Simulation summary

compound	symmetry	method	remark	result
triclinic ScPSe2S2	P-1	r2SCAN+rVV10	-	pressure coefficient of the band gap dE_g/dP -152 meV/GPa; calculated hydrostatic deformation potential of the gap (dE_g/dlnV) 2.74 eV; calculated rate of change of the minimum vertical gap with the natural logarithm of volume 3.31 eV; bulk modulus 18.0 GPa
rhombohedral Co3B7O13I	R3c	r2SCAN+U	-	pressure coefficient of the band gap dE_g/dP 1.6 meV/GPa; calculated hydrostatic deformation potential of the gap (dE_g/dlnV) -0.24 eV; calculated rate of change of the minimum vertical gap with the natural logarithm of volume -0.60 eV; d ln M/d ln V 0.04; bulk modulus 155 GPa
orthorhombic ZnCd2Te2Se	Cmc21	r2SCAN+rVV10	-	pressure coefficient of the band gap dE_g/dP 69.5 meV/GPa; calculated hydrostatic deformation potential of the gap (dE_g/dlnV) -3.43 eV; calculated rate of change of the minimum vertical gap with the natural logarithm of volume -3.43 eV; bulk modulus 49.3 GPa
monoclinic V4MgO10	Pm	r2SCAN+U	-	pressure coefficient of the band gap dE_g/dP 11.8 meV/GPa; calculated hydrostatic deformation potential of the gap (dE_g/dlnV) -0.88 eV; calculated rate of change of the minimum vertical gap with the natural logarithm of volume -0.73 eV; d ln M/d ln V 0.13; bulk modulus 75.1 GPa
Fe3Se4S2	Pm	DFT-r2SCAN	-	pressure coefficient of the band gap dE_g/dP 5.9 meV/GPa; calculated hydrostatic deformation potential of the gap (dE_g/dlnV) -0.78 eV; calculated rate of change of the minimum vertical gap with the natural logarithm of volume -1.00 eV; bulk modulus 132 GPa
monoclinic Zn2MgTeO6	C2/c	DFT-r2SCAN	-	pressure coefficient of the band gap dE_g/dP 39.7 meV/GPa; calculated hydrostatic deformation potential of the gap (dE_g/dlnV) -3.17 eV; calculated rate of change of the minimum vertical gap with the natural logarithm of volume -3.14 eV; bulk modulus 79.9 GPa
GaVO4	I-4	DFT-r2SCAN	-	pressure coefficient of the band gap dE_g/dP -160 meV/GPa; calculated hydrostatic deformation potential of the gap (dE_g/dlnV) 1.33 eV; calculated rate of change of the minimum vertical gap with the natural logarithm of volume 2.06 eV; bulk modulus 8.3 GPa
Mg2Si2As3P	C2	DFT-r2SCAN	-	pressure coefficient of the band gap dE_g/dP -41.4 meV/GPa; calculated hydrostatic deformation potential of the gap (dE_g/dlnV) 2.83 eV; calculated rate of change of the minimum vertical gap with the natural logarithm of volume 2.83 eV; bulk modulus 68.3 GPa
tetragonal InPS4	I-4	DFT-r2SCAN	-	pressure coefficient of the band gap dE_g/dP -17.1 meV/GPa; calculated hydrostatic deformation potential of the gap (dE_g/dlnV) 0.37 eV; calculated rate of change of the minimum vertical gap with the natural logarithm of volume -0.04 eV; bulk modulus 21.5 GPa
half-Heusler SnPdHf	F-43m	DFT-r2SCAN	-	pressure coefficient of the band gap dE_g/dP 5.2 meV/GPa; calculated hydrostatic deformation potential of the gap (dE_g/dlnV) -0.71 eV; calculated rate of change of the minimum vertical gap with the natural logarithm of volume -0.42 eV; bulk modulus 135 GPa
monoclinic ZrCu3Cs2F12	P21/m	DFT-r2SCAN	-	pressure coefficient of the band gap dE_g/dP -63.7 meV/GPa; calculated hydrostatic deformation potential of the gap (dE_g/dlnV) 2.78 eV; calculated rate of change of the minimum vertical gap with the natural logarithm of volume 2.93 eV; d ln M/d ln V 0.00; bulk modulus 43.7 GPa
BaGeTe3	C2/m	r2SCAN+rVV10	-	pressure coefficient of the band gap dE_g/dP -163 meV/GPa; calculated hydrostatic deformation potential of the gap (dE_g/dlnV) 3.78 eV; bulk modulus 23.2 GPa
monoclinic Al2Mg2SrN4	Cm	DFT-r2SCAN	-	pressure coefficient of the band gap dE_g/dP 45.6 meV/GPa; calculated hydrostatic deformation potential of the gap (dE_g/dlnV) -6.30 eV; calculated rate of change of the minimum vertical gap with the natural logarithm of volume -6.42 eV; bulk modulus 138 GPa
rhombohedral Ni5Mg3O8	R-3m	r2SCAN+U	-	pressure coefficient of the band gap dE_g/dP 4.0 meV/GPa; calculated hydrostatic deformation potential of the gap (dE_g/dlnV) -0.77 eV; d ln M/d ln V 0.05; bulk modulus 191 GPa
C16H20N2	P21/c	r2SCAN+rVV10	-	pressure coefficient of the band gap dE_g/dP -90.6 meV/GPa; calculated hydrostatic deformation potential of the gap (dE_g/dlnV) 1.09 eV; calculated rate of change of the minimum vertical gap with the natural logarithm of volume 1.06 eV; bulk modulus 12.0 GPa
Sr2ZrTiO6	Fm-3m	DFT-r2SCAN	-	pressure coefficient of the band gap dE_g/dP 15.9 meV/GPa; calculated hydrostatic deformation potential of the gap (dE_g/dlnV) -2.83 eV; calculated rate of change of the minimum vertical gap with the natural logarithm of volume -2.83 eV; bulk modulus 178 GPa
Ag3PS3	R3c	DFT-r2SCAN	-	pressure coefficient of the band gap dE_g/dP -86.2 meV/GPa; calculated hydrostatic deformation potential of the gap (dE_g/dlnV) 2.62 eV; calculated rate of change of the minimum vertical gap with the natural logarithm of volume 1.48 eV; bulk modulus 30.4 GPa
monoclinic C23H28N2O5	C2	r2SCAN+rVV10	-	pressure coefficient of the band gap dE_g/dP -82.2 meV/GPa; calculated hydrostatic deformation potential of the gap (dE_g/dlnV) 0.81 eV; calculated rate of change of the minimum vertical gap with the natural logarithm of volume -0.21 eV; bulk modulus 9.9 GPa
triclinic Nb2F13	P-1	r2SCAN+rVV10	-	pressure coefficient of the band gap dE_g/dP -151 meV/GPa; calculated hydrostatic deformation potential of the gap (dE_g/dlnV) 1.91 eV; calculated rate of change of the minimum vertical gap with the natural logarithm of volume 1.84 eV; d ln M/d ln V 0.03; bulk modulus 12.6 GPa
Sr2SmCu2NbO8	I4/mcm	DFT-r2SCAN	4f levels left out; 4f moments left out	pressure coefficient of the band gap dE_g/dP 4.1 meV/GPa; calculated hydrostatic deformation potential of the gap (dE_g/dlnV) -0.58 eV; calculated rate of change of the minimum vertical gap with the natural logarithm of volume 0.17 eV; d ln M/d ln V 0.29; bulk modulus 141 GPa
cubic AlTlCs2F6	Fm-3m	DFT-r2SCAN	-	pressure coefficient of the band gap dE_g/dP -32.6 meV/GPa; calculated hydrostatic deformation potential of the gap (dE_g/dlnV) 1.41 eV; calculated rate of change of the minimum vertical gap with the natural logarithm of volume 0.54 eV; bulk modulus 43.2 GPa
orthorhombic MnCaOS	Cmc21	DFT-r2SCAN	-	pressure coefficient of the band gap dE_g/dP -40.8 meV/GPa; calculated hydrostatic deformation potential of the gap (dE_g/dlnV) 2.98 eV; calculated rate of change of the minimum vertical gap with the natural logarithm of volume 2.64 eV; d ln M/d ln V 0.18; bulk modulus 73.1 GPa
monoclinic Ag2CaGeF8	P2/m	DFT-r2SCAN	-	pressure coefficient of the band gap dE_g/dP -10.8 meV/GPa; calculated hydrostatic deformation potential of the gap (dE_g/dlnV) 0.26 eV; calculated rate of change of the minimum vertical gap with the natural logarithm of volume 0.43 eV; bulk modulus 23.8 GPa
rhombohedral Ga3Bi5Cl12	R-3c	r2SCAN+rVV10	-	pressure coefficient of the band gap dE_g/dP -19.3 meV/GPa; calculated hydrostatic deformation potential of the gap (dE_g/dlnV) 0.39 eV; calculated rate of change of the minimum vertical gap with the natural logarithm of volume -0.05 eV; bulk modulus 19.9 GPa